Calculations on the (100) surface of Ca7CuPt2O12 (space group C2) (ending in half a plane of O over half a plane of O and Ca3Cu, from the bulk band edges) with r²SCAN yield a surface electron affinity of 3.52 eV.
Calculations on a (111)-oriented surface of sulvanite (Cu3VS4) (top layer V, then 3 S, from the bulk band edges) with r²SCAN yield a surface electron affinity of 3.19 eV.
Calculations on the (10-2) C6H6O4 surface (space group #11) (top layer half a plane of H, then H (out of CH), C (out of C2O), O (out of H2O), O (out of C2H2O), C2H2 (out of C2H2O), 2 H (out of H2O), CO (out of C2O), C (out of CH), CO, half a plane of H and CO, from the bulk band edges) with r²SCAN+rVV10 yield a surface electron affinity of 2.71 eV.
With r²SCAN, we obtain for a (110)-oriented surface of erlichmanite (OsS2) (top layer S, then Os2S2, from the bulk band edges) a surface electron affinity of 5.36 eV.
With r²SCAN, we obtain for the (0001) Al1 Fe4 Si2 V1 surface (space group #166) (top layer half a plane of Fe, then Si, from the bulk band edges) a surface electron affinity of 3.76 eV.
Calculations on the (001) surface of Zn2SnGeP4 (space group I-4) (ending in half a plane of P over ZnSn, from the bulk band edges) with HSE06 yield a surface electron affinity of 3.78 eV.
Calculations on the (110) surface of Cd2OS (space group I-42d) (3.9 Å film) with MS2 yield a surface electron affinity of 4.17 eV.
With HSE06, we obtain for the (001) CaFe2O4-type BaDy2S4 surface (top layer S, then BaS, from the bulk band edges) (remark: 4f levels left out) a surface electron affinity of 3.58 eV.
With PBEsol, we obtain for the (001) Ba1 Ca1 Sn1 surface (space group #62) (d_slab = 4.8 Å) a surface electron affinity of 1.80 eV.
Calculations on the (10-10) Ba1 Ge4 O9 surface (space group #150) (top layer 2 O, then BaGe2O, from the bulk band edges) with r²SCAN yield a surface electron affinity of 4.23 eV.
Calculations on the (01-12) Fe1 Ni1 Sb2 Ti2 surface (space group #160) (top layer 2 Sb, then FeNi, from the bulk band edges) with r²SCAN yield a surface electron affinity of 3.82 eV.
Calculations on the (100) surface of SrCu(OH)4·H2O (space group P2/c) (ending in H over O and H, from the bulk band edges) with HSE06 yield a surface electron affinity of 0.97 eV.